| formula | symmetry | method | density of states at the Fermi energy including spin-orbit interaction [per eV per atom] |
|---|---|---|---|
| Mg₃Sn₂ | R-3c | DFT (r2SCAN) | 0.15 |